First-principles data

intermetallic TiAg in P4/mmm, tetragonal by PBEsol -> volume of the unit cell (Z = 1) 32.53 Å³
yttrium gold silicide YAu₂Si₂ in I4/mmm, tetragonal by PBE -> volume of the unit cell (Z = 2) 186.6 Å³, volume per atom 18.66 Å³
Pb2SSe in R-3m by PBE -> volume of the unit cell (hexagonal axes) 346.0 Å³, number of formula units Z 3
niobium aluminum carbide Nb₅AlC₂ in P6̄m2, hexagonal by PBEsol -> volume of the unit cell 117.2 Å³, number of atoms in the cell 8, volume per atom 14.65 Å³
lead hafnium selenide PbHfSe₃ in P1̄, triclinic by PBEsol -> volume of the unit cell (Z = 2) 269.5 Å³
GeSb₂Te₄ in R3̄m, rhombohedral by PBEsol -> volume of the unit cell (hexagonal axes) 606.1 Å³, number of formula units Z 3, volume per atom 28.86 Å³
CsLaS2 in R-3m by r²SCAN -> volume of the unit cell (hexagonal axes, Z = 3) 394.5 Å³
Cs₈Sb₂Se in Immm, orthorhombic by r²SCAN+rVV10 -> volume of the unit cell (22 atoms) 1049 Å³
BaSnS₂O₈ in I4̄, tetragonal by PBE -> volume of the unit cell 342.2 Å³, number of atoms in the cell 24, volume per atom 14.26 Å³
intermetallic Ni₆MnFe₅ in Cm, monoclinic by SevenNet-0 (machine-learned potential) -> volume of the unit cell (Z = 2) 266.3 Å³
V7Fe9Sb8 in F-43m by r²SCAN -> volume of the unit cell (Z = 4) 1642 Å³
lithium manganese fluoride Li₂MnF₆ in P4₂/mnm, tetragonal by r²SCAN -> volume of the unit cell (Z = 2) 181.6 Å³
intermetallic TiTaNi₂Al₄ in Pmm2, orthorhombic by PET-OMat-S (machine-learned potential) -> volume of the unit cell 116.4 Å³, number of atoms in the cell 8
intermetallic AgAuZn₂ in Fm3̄m, cubic by r²SCAN -> volume of the unit cell 248.0 Å³, number of atoms in the cell 16, volume per atom 15.50 Å³
strontium tungsten nitride Sr₃WN₄ in P4̄2₁c, tetragonal by r²SCAN -> volume of the unit cell (Z = 2) 277.4 Å³
potassium bismuth fluoride KBiF₆ in P3̄1c, trigonal by LDA -> volume of the unit cell (16 atoms) 270.1 Å³